First-principles data

| formula | symmetry | method | result |
|---|---|---|---|
| Zr<sub>2</sub>RuC | No. 194 | PET-OMat-S (machine-learned potential) | cell volume (8 atoms) 126.2 Å³ |
| Sr2CuBS4 | Fddd | PBE | cell volume 1356 Å³; number of formula units Z 8 |
| RuWO6 | R-3 | r2SCAN+rVV10 | volume of the conventional unit cell (hexagonal axes, 24 atoms) 290.2 Å³ |
| rock-salt LaN | - | revTPSS | unit cell volume (8 atoms) 148.0 Å³; volume per atom 18.49 Å³ |